At the r2SCAN+rVV10 level, arsenene/Sb2Te3 bilayer shows an interlayer binding energy per unit area of 14.45 meV/Å^2, an interlayer separation of 3.482 Å and a dipole-induced potential step at the interface of 0.064 eV.

At the r2SCAN+rVV10 shifted to the HSE06 gap level, MgAl2Te4 in P-42m shows a calculated onset energy in excess of the band gap Eg of 0.16 eV, a threshold energy for direct absorption of 10 per micrometer of 3.43 eV, a 589 nm absorption coefficient due to k-conserving transitions of 0.00 per μm and an ideal PCE at 0.5 μm absorber thickness (direct transitions only) of 11.7 %.

At the r2SCAN meta-GGA level, BaAgRhF6 in P312 (remark: has imaginary modes) shows a minimum phonon frequency (negative if imaginary) of -44 cm⁻¹, a maximum phonon wavenumber of 549 cm⁻¹ and a highest LO phonon frequency at Γ of 549 cm⁻¹.

At the B1WC level, CuAg3Zn2Si2S8 in P1 (+1% uniaxial deformation along [010]) shows a calculated band gap of 2.41 eV.

According to r2SCAN+U, murdochite-type Ni6MnO8 in Fm-3m has a vibrational free energy at 50 K of 66 meV per atom, a vibrational free energy at 100 K of 65 meV per atom, a vibrational free energy at 200 K of 58 meV per atom, a vibrational free energy at 298 K of 43 meV per atom, a vibrational free energy at 600 K of -37 meV per atom and a vibrational free energy at 1000 K of -199 meV per atom.

According to r2SCAN+U, Cs2Ni(NO3)4 (010) in P-1 (outermost layer O (out of 3 O), subsurface N, 2 O (out of 3 O) and O) has a calculated E_gap at the surface of 3.11 eV.

At the r2SCAN+rVV10 level, CsTc3Se4Br2 in P21/c shows a volume per atom of 27.3 Å^3/atom.

According to r2SCAN meta-GGA, CaRuRhGe2 in I-4m2 has a first-neighbor distance r(Rh–Ge) of 2.43 Å, a first-neighbor distance r(Ru–Ge) of 2.43 Å and a first-neighbor distance r(Ca–Ge) of 3.26 Å.

At the r2SCAN+rVV10 level, monolayer BiOI on HfTe2 shows a work of separation without relaxation of 0.215 J/m2, an interface distance d of 3.70 Å, a WF of the contact of 4.87 eV and a vacuum level change (sheet-covered minus bare surface) of -0.0641 eV.

At the r2SCAN+U level, PbMoF5 in C2/c shows a volume per atom of 17.7 Å^3/atom.

According to r2SCAN meta-GGA, Y5Ir4Sn in P4/mmm has a number of 5p electrons per tin atom in filled states of 2.8 and a barycentre of the filled part of the Sn 5p band referenced to the Fermi energy of -2.46 eV.

At the r2SCAN + SOC level, p-type carriers in AgGe2BO6 in C2/c (remark: The holes are so heavy that they may hop rather than move in bands, which the calculation assumes) shows a Seebeck coefficient S at T = 600 K and doping concentration 1e+18 cm⁻³ of 842 μV K⁻¹, a Seebeck coefficient S at T = 600 K and doping concentration 1e+19 cm⁻³ of 644 μV K⁻¹, a Seebeck coefficient S at T = 600 K and doping concentration 1e+20 cm⁻³ of 445 μV K⁻¹ and a Seebeck coefficient S at T = 600 K and doping concentration 1e+21 cm⁻³ of 244 μV K⁻¹.

According to r2SCAN+rVV10, Ga8Ge2As8H9Cl8F in P3m1 has a volume per atom of 20.8 Å^3/atom.

At the r2SCAN with HSE06 band edges level, a H_i center in BaLu2O4 in Pnma (at the chemical potential limit most favorable to the defect) shows a ΔHf (EF = E_VBM + Eg/2) of 0.81 eV.

According to r2SCAN meta-GGA, Sr3In in P4/mmm (remark: metallic, and in good metals electrons carry most of the heat) has an electronic heat conductivity λe at 300 K by the Wiedemann–Franz–Lorenz law of 23 W m⁻¹ K⁻¹, a B/G ratio of 1.52, a longitudinal sound velocity of 3.10 km s⁻¹, a transverse speed of sound of 1.84 km s⁻¹, an average elastic wave velocity vm of 2.03 km s⁻¹, a θD of 171 K and a minimum phonon thermal conductivity of 0.30 W m⁻¹ K⁻¹.

At the DD-RSH-CAM level, a Nb_Si center in BeSiAsP in Cc shows a (+/0) CTL above the VBM of 0.34 eV, a donor ionization energy (+/0) of 1.42 eV, an acceptor ionization energy (0/-) of 1.21 eV and a (0/-) CTL below the CBM of 0.55 eV.